r2SCAN+rVV10 with HSE06 band edges run on Fm-3m LuS(100) on P41212 MgAs4(100) (remark: this method failed a lab check: a barrier's change between two metals on one substrate) finished: electron barrier = 1.04 eV, hole barrier = 0.36 eV
r2SCAN+rVV10 with HSE06 band edges run on orthorhombic SrBi₂Ta₂O₉(100) covered by C15 HfMo₂(100) (remark: this method failed a lab check: a barrier's change between two metals on one substrate) finished: electron barrier = 0.741 eV, hole barrier = 2.99 eV
r2SCAN+rVV10 with HSE06 band edges run on monolayer WS2 on ZrN(100) (remark: this method failed a lab check: a barrier's change between two contacts, against spectra) finished: electron barrier = 0.214 eV, hole barrier = 1.85 eV
DFT-HSE06 run on aluminum contact on germanium, Al(001)/Ge(001), with indium replacing germanium at the interface, 1.55×10¹⁴ per cm² (remark: an idealized interface; the same calculation in r2SCAN failed its lab check) finished: electron barrier = 0.52 eV, hole barrier = 0.23 eV
r2SCAN+rVV10 with HSE06 band edges run on fluorite ThO₂(110) covered by δ-NbN(100) (remark: this method failed a lab check: a barrier's change between two metals on one substrate) finished: electron barrier = 1.84 eV, hole barrier = 4.19 eV
r2SCAN with HSE06 band edges run on diamond(001)–Sc₃Si₅ interface (remark: this method failed its lab check) finished: electron barrier = 4.29 eV, hole barrier = 1.00 eV
r2SCAN with HSE06 band edges run on InAlP₂(001)–Li interface (remark: this method failed a lab check: a barrier's change between two contacts on one III–V crystal; this method failed a lab check: a barrier's change between two nitrides or other such compounds on Si or Ge) finished: electron barrier = 0.385 eV, hole barrier = 1.85 eV
r2SCAN+rVV10 with HSE06 band edges run on X₁-La₂SiO₅(010) covered by hexagonal Mg(0001), lattice match 2 (remark: this method failed a lab check: a barrier's change between two metals on one substrate) finished: electron barrier = 1.64 eV, hole barrier = 4.60 eV
r2SCAN+rVV10 with HSE06 band edges run on orthorhombic AlGaN₂(100) [wurtzite (11-20)] covered by antifluorite Rh₂P(110) (remark: this method failed a lab check: a barrier's change between two metals on one substrate) finished: electron barrier = 2.25 eV, hole barrier = 2.13 eV
r2SCAN with HSE06 band edges run on β-Ga₂O₃(001)–Eu interface (remark: this method failed its lab check) finished: electron barrier = 0.00 eV, hole barrier = 4.19 eV
r2SCAN+rVV10 with HSE06 band edges run on Pt(111) in contact with ZrO₂(210) (polar orthorhombic hafnia type) finished: electron barrier = 2.76 eV
r2SCAN with HSE06 band edges run on InGaP₂(110)–TiNi interface (remark: this method failed its lab check) finished: electron barrier = 0.57 eV, hole barrier = 1.16 eV